Q: What does r2SCAN+rVV10 give for Ima2 Ba2In2O5(100) on F-43m AlSb(100)?
A: The minimum interfacial distance is 1.71 angstrom.

Task: estimate the r2SCAN+rVV10 result for the hexagonal Sr(10-10)/tetragonal GeO₂(100) interface.
Answer: minimum interfacial distance 2.33 angstrom and interface dipole potential step ΔV -2.89 eV